GaLa3Te6 in Cmc21
functional: r²SCAN+rVV10
density of states effective mass for electrons: 1.1 m_0
N_C (300 K): 3e+19 cm⁻³
splitting between the lowest and second-lowest conduction bands: 0.17 eV
hole eff. mass: 0.58 m_0
hole density-of-states effective mass: 0.89 m_0
effective valence band density of states (300 K): 2.1e+19 cm⁻³

Mg14MnNiO16 in P4/mmm
functional: r²SCAN+U
density of states effective mass for electrons: 14 m_0
N_C (300 K): 1.3e+21 cm⁻³
energy of the next same-spin conduction band above the lowest conduction band: 0.05 eV
hole eff. mass: 3.0 m_0
hole density-of-states effective mass: 5.3 m_0
effective valence band density of states (300 K): 3e+20 cm⁻³

Br5NaOs in C2/c
functional: r²SCAN+rVV10
density of states effective mass for electrons: 9.7 m_0
N_C (300 K): 7.6e+20 cm⁻³
energy of the next same-spin conduction band above the lowest conduction band: 0.00 eV
hole eff. mass: 2.7 m_0
hole density-of-states effective mass: 3.7 m_0
effective valence band density of states (300 K): 1.8e+20 cm⁻³

NiRhSe6 in P-1
functional: r2SCAN meta-GGA
density of states effective mass for electrons: 2.9 m_0
N_C (300 K): 1.2e+20 cm⁻³
energy of the next same-spin conduction band above the lowest conduction band: 0.40 eV
hole eff. mass: 2.8 m_0
hole density-of-states effective mass: 4.0 m_0
effective valence band density of states (300 K): 2e+20 cm⁻³

CaH8Mg2Os in P-3m1
functional: r2SCAN meta-GGA
density of states effective mass for electrons: 1.7 m_0
N_C (300 K): 5.6e+19 cm⁻³
splitting between the lowest and second-lowest conduction bands: 0.96 eV
hole eff. mass: 1.4 m_0
hole density-of-states effective mass: 3.0 m_0
effective valence band density of states (300 K): 1.3e+20 cm⁻³

CoKLuO3 in Cmcm
functional: r²SCAN+U
density of states effective mass for electrons: 6.1 m_0
N_C (300 K): 3.8e+20 cm⁻³
energy of the next same-spin conduction band above the lowest conduction band: 0.15 eV
hole eff. mass: 2.4 m_0
hole density-of-states effective mass: 4.0 m_0
effective valence band density of states (300 K): 2e+20 cm⁻³

Al2Ca3N4 in C2/m
functional: r2SCAN meta-GGA
density of states effective mass for electrons: 0.41 m_0
N_C (300 K): 6.6e+18 cm⁻³
splitting between the lowest and second-lowest conduction bands: 1.94 eV
hole eff. mass: 1.3 m_0
hole density-of-states effective mass: 3.6 m_0
effective valence band density of states (300 K): 1.7e+20 cm⁻³

Pb4HgF10 in R-3m
functional: r2SCAN meta-GGA
density of states effective mass for electrons: 1.9 m_0
N_C (300 K): 6.6e+19 cm⁻³
splitting between the lowest and second-lowest conduction bands: 2.59 eV
hole eff. mass: 6.7 m_0
hole density-of-states effective mass: 19 m_0
effective valence band density of states (300 K): 2.1e+21 cm⁻³

BeKSbSe3 in P21/m
functional: r²SCAN+rVV10
density of states effective mass for electrons: 1.8 m_0
N_C (300 K): 6e+19 cm⁻³
splitting between the lowest and second-lowest conduction bands: 0.48 eV
hole eff. mass: 1.0 m_0
hole density-of-states effective mass: 3.0 m_0
effective valence band density of states (300 K): 1.3e+20 cm⁻³

K4O12W3Zn in P-1
functional: r2SCAN meta-GGA
density of states effective mass for electrons: 9.2 m_0
N_C (300 K): 7e+20 cm⁻³
splitting between the lowest and second-lowest conduction bands: 0.06 eV
hole eff. mass: 32 m_0
hole density-of-states effective mass: 11 m_0
effective valence band density of states (300 K): 9.1e+20 cm⁻³

K2TiF6 (potassium fluorotitanate) in P-3m1
functional: r2SCAN meta-GGA
density of states effective mass for electrons: 28 m_0
N_C (300 K): 3.7e+21 cm⁻³
splitting between the lowest and second-lowest conduction bands: 0.00 eV
hole eff. mass: 11 m_0
hole density-of-states effective mass: 28 m_0
effective valence band density of states (300 K): 3.6e+21 cm⁻³

Br8PbSn3 in R-3m
functional: r²SCAN+rVV10
density of states effective mass for electrons: 0.62 m_0
N_C (300 K): 1.2e+19 cm⁻³
splitting between the lowest and second-lowest conduction bands: 0.85 eV
hole eff. mass: 1.4 m_0
hole density-of-states effective mass: 3.7 m_0
effective valence band density of states (300 K): 1.8e+20 cm⁻³

SrAuNpTe3 in Cmcm
functional: r²SCAN+rVV10
density of states effective mass for electrons: 1.3 m_0
N_C (300 K): 3.5e+19 cm⁻³
energy of the next same-spin conduction band above the lowest conduction band: 0.00 eV
hole eff. mass: 0.78 m_0
hole density-of-states effective mass: 0.78 m_0
effective valence band density of states (300 K): 1.7e+19 cm⁻³

Fr4O7PdSi2 in P-1
functional: r2SCAN meta-GGA
density of states effective mass for electrons: 4.8 m_0
N_C (300 K): 2.7e+20 cm⁻³
splitting between the lowest and second-lowest conduction bands: 0.62 eV
hole eff. mass: 10 m_0
hole density-of-states effective mass: 15 m_0
effective valence band density of states (300 K): 1.5e+21 cm⁻³

Li2Mn3O8Sb in C2/m
functional: r²SCAN+U
density of states effective mass for electrons: 0.80 m_0
N_C (300 K): 1.8e+19 cm⁻³
energy of the next same-spin conduction band above the lowest conduction band: 2.00 eV
energy offset to the CBM of the other spin channel: 0.27 eV
hole eff. mass: 2.2 m_0
hole density-of-states effective mass: 2.2 m_0

C18H13NO in C2/c
functional: r²SCAN+rVV10
density of states effective mass for electrons: 4.0 m_0
N_C (300 K): 2e+20 cm⁻³
splitting between the lowest and second-lowest conduction bands: 0.05 eV
hole eff. mass: 43 m_0
hole density-of-states effective mass: 17 m_0
effective valence band density of states (300 K): 1.8e+21 cm⁻³

AlF6Ho in Fm-3m
functional: r2SCAN meta-GGA
density of states effective mass for electrons: 0.61 m_0
N_C (300 K): 1.2e+19 cm⁻³
splitting between the lowest and second-lowest conduction bands: 1.29 eV
hole eff. mass: 4.4 m_0
hole density-of-states effective mass: 19 m_0
effective valence band density of states (300 K): 2.1e+21 cm⁻³

YP5O14 (yttrium pentaphosphate) in Pnma
functional: r2SCAN meta-GGA
density of states effective mass for electrons: 0.56 m_0
N_C (300 K): 1.1e+19 cm⁻³
splitting between the lowest and second-lowest conduction bands: 0.55 eV
hole eff. mass: 14 m_0
hole density-of-states effective mass: 9.3 m_0
effective valence band density of states (300 K): 7.1e+20 cm⁻³

Be2F6KLi in C2/c
functional: r2SCAN meta-GGA
density of states effective mass for electrons: 0.63 m_0
N_C (300 K): 1.2e+19 cm⁻³
splitting between the lowest and second-lowest conduction bands: 2.54 eV
hole eff. mass: 9.7 m_0
hole density-of-states effective mass: 14 m_0
effective valence band density of states (300 K): 1.3e+21 cm⁻³

K3Sc2Se6U in C2/m
functional: r²SCAN+rVV10
density of states effective mass for electrons: 1.1 m_0
N_C (300 K): 3.1e+19 cm⁻³
energy of the next same-spin conduction band above the lowest conduction band: 0.02 eV
hole eff. mass: 20 m_0
hole density-of-states effective mass: 15 m_0
effective valence band density of states (300 K): 1.5e+21 cm⁻³

AgGaO8Se2 in C2/m
functional: r2SCAN meta-GGA
density of states effective mass for electrons: 0.43 m_0
N_C (300 K): 7.1e+18 cm⁻³
splitting between the lowest and second-lowest conduction bands: 1.79 eV
hole eff. mass: 6.3 m_0
hole density-of-states effective mass: 13 m_0
effective valence band density of states (300 K): 1.2e+21 cm⁻³

La3PaRb3Se8 in R-3m
functional: r²SCAN+rVV10
density of states effective mass for electrons: 1.4 m_0
N_C (300 K): 4e+19 cm⁻³
energy of the next same-spin conduction band above the lowest conduction band: 0.06 eV
hole density-of-states effective mass: 16 m_0
effective valence band density of states (300 K): 1.6e+21 cm⁻³
splitting between the top valence band and the next same-spin band: 1.85 eV

ErSc2Se6Tl3 in C2/m
functional: r²SCAN+rVV10
density of states effective mass for electrons: 3.7 m_0
N_C (300 K): 1.8e+20 cm⁻³
splitting between the lowest and second-lowest conduction bands: 0.01 eV
hole eff. mass: 0.27 m_0
hole density-of-states effective mass: 0.32 m_0
effective valence band density of states (300 K): 4.5e+18 cm⁻³

La2GeBr2 in P-3m1
functional: r²SCAN+rVV10
density of states effective mass for electrons: 1.2 m_0
N_C (300 K): 3.2e+19 cm⁻³
splitting between the lowest and second-lowest conduction bands: 1.69 eV
hole eff. mass: 1.8 m_0
hole density-of-states effective mass: 5.6 m_0
effective valence band density of states (300 K): 3.3e+20 cm⁻³

ClO4ReSn in Pmn21
functional: r²SCAN+rVV10
density of states effective mass for electrons: 6.4 m_0
N_C (300 K): 4e+20 cm⁻³
splitting between the lowest and second-lowest conduction bands: 0.00 eV
hole eff. mass: 8.2 m_0
hole density-of-states effective mass: 14 m_0
effective valence band density of states (300 K): 1.3e+21 cm⁻³

γ-alane
functional: r2SCAN meta-GGA
density of states effective mass for electrons: 0.96 m_0
N_C (300 K): 2.4e+19 cm⁻³
splitting between the lowest and second-lowest conduction bands: 0.46 eV
hole eff. mass: 0.88 m_0
hole density-of-states effective mass: 2.2 m_0
effective valence band density of states (300 K): 8.1e+19 cm⁻³

ordered Ba3Sb1.5P0.5 in P21/c
functional: r²SCAN+rVV10
density of states effective mass for electrons: 0.31 m_0
N_C (300 K): 4.3e+18 cm⁻³
splitting between the lowest and second-lowest conduction bands: 0.43 eV
hole eff. mass: 3.2 m_0
hole density-of-states effective mass: 7.0 m_0
effective valence band density of states (300 K): 4.6e+20 cm⁻³

CaSO3 in P21/c
functional: r2SCAN meta-GGA
density of states effective mass for electrons: 5.0 m_0
N_C (300 K): 2.8e+20 cm⁻³
splitting between the lowest and second-lowest conduction bands: 0.10 eV
hole eff. mass: 4.8 m_0
hole density-of-states effective mass: 12 m_0
effective valence band density of states (300 K): 1e+21 cm⁻³

K2GaSb2 in Pnma
functional: r²SCAN+rVV10
density of states effective mass for electrons: 1.3 m_0
N_C (300 K): 3.5e+19 cm⁻³
splitting between the lowest and second-lowest conduction bands: 0.28 eV
hole eff. mass: 3.5 m_0
hole density-of-states effective mass: 9.0 m_0
effective valence band density of states (300 K): 6.7e+20 cm⁻³

CdF4H2 in Fddd
functional: r2SCAN meta-GGA
density of states effective mass for electrons: 0.51 m_0
N_C (300 K): 9.1e+18 cm⁻³
splitting between the lowest and second-lowest conduction bands: 3.61 eV
hole eff. mass: 7.7 m_0
hole density-of-states effective mass: 19 m_0
effective valence band density of states (300 K): 2e+21 cm⁻³

LaTiO3 (lanthanum titanium trioxide) in R-3c
functional: r²SCAN+U
density of states effective mass for electrons: 2.3 m_0
N_C (300 K): 8.9e+19 cm⁻³
energy of the next same-spin conduction band above the lowest conduction band: 0.00 eV
hole eff. mass: 5.8 m_0
hole density-of-states effective mass: 11 m_0
effective valence band density of states (300 K): 9e+20 cm⁻³

HfK2SrTe4 in P2/m
functional: r²SCAN+rVV10
density of states effective mass for electrons: 1.4 m_0
N_C (300 K): 4.2e+19 cm⁻³
splitting between the lowest and second-lowest conduction bands: 1.03 eV
hole eff. mass: 0.42 m_0
hole density-of-states effective mass: 0.59 m_0
effective valence band density of states (300 K): 1.1e+19 cm⁻³